First-principles data

We ran r2SCAN on NaGaS2 (space group I-42d) and found that its cell volume V is 363.4 Å³ and its number of atoms in the cell is 16.

When La2C2N4ClF (space group Pm) is calculated with N12, the cell volume (10 atoms) is 149.7 Å³.